{"compound": "K₂CdSb(SH)S₃(0 1 1) surface", "space_group": "P1̄", "system": "terminated by SH over K, from the bulk band edges", "method": "hybrid DFT (HSE06)", "CBM depth below vacuum [eV]": 1.8}
{"compound": "SrP₂O₆ (strontium metaphosphate)", "space_group": "P2₁/c", "system": "(0 1 0) slab, terminated by O over PO, O, O and P, from the bulk band edges", "method": "hybrid DFT (HSE06)", "CBM depth below vacuum [eV]": 3.7}
{"compound": "ZnIn2SnSb4", "space_group": "I-42m", "system": "(001) surface, ending in half a plane of In over 2 Sb, from the bulk band edges", "method": "hybrid DFT (HSE06)", "CBM depth below vacuum [eV]": 4.0}
{"compound": "CrOCl", "system": "sheet, -1% uniaxial strain in its plane, at right angles to a shortest lattice vector", "method": "DFT (PBEsol)", "CBM depth below vacuum [eV]": 4.9}
{"compound": "CaMgP(1 0 0) surface", "space_group": "I4/mmm", "system": "8.2 Å film", "method": "r²SCAN+D4", "CBM depth below vacuum [eV]": 3.1}
{"compound": "YAsP4", "space_group": "P21/m", "system": "(10-1) surface, ending in As (out of YAs) over Y (out of YAs) and 2 P, from the bulk band edges", "method": "hybrid DFT (HSE06)", "CBM depth below vacuum [eV]": 4.5}